- SeO2 (P41212, no. 92): DFT (PBEsol) cell volume (Z = 4) 169.0 Å³
- MgCd (Pmma): PET-OMat-S (machine-learned potential) unit cell volume (4 atoms) 86.30 Å³
- Ag3PdCu2Sn2 (Amm2): TM conventional cell volume (16 atoms) 261.1 Å³, volume per atom 16.32 Å³
- TiTa2V6 (P-3m1, no. 164): DFT (PBE) cell volume V (Z = 2) 270.5 Å³, volume per atom 15.03 Å³
- Ba3TiSnS7 (P63, no. 173): r2SCAN+rVV10 volume of the conventional unit cell 678.0 Å³, number of formula units Z 2
- BaSr3Au4Sn4 (C2/m): DFT-LDA (remark: doubtful: it relaxed to a cell whose proportions differ from the given one's by over 8%) volume of the unit cell 627.6 Å³, number of formula units Z 2
- CaFe2O(AsO4)2 (Pnma, no. 62): r2SCAN+U cell volume V (56 atoms) 717.9 Å³, volume per atom 12.82 Å³
- Rb4TiTe4 (I-42m): r2SCAN+rVV10 unit-cell volume (Z = 2) 972.2 Å³
- Al2O3 (R-3, no. 148): PET-OMAD-S+D3(BJ) (machine-learned potential) volume of the conventional unit cell (hexagonal axes, Z = 6) 266.0 Å³, volume per atom 8.867 Å³
- Ba(N3)2 (R-3m): r2SCAN meta-GGA cell volume V (hexagonal axes, 21 atoms) 382.2 Å³
- LaSeCl (Pmmn): r2SCAN+D3(BJ) volume of the conventional unit cell 176.0 Å³, number of atoms in the cell 6
- ZnSiO3 (Amm2, no. 38): HSE06 hybrid DFT unit-cell volume (Z = 2) 131.0 Å³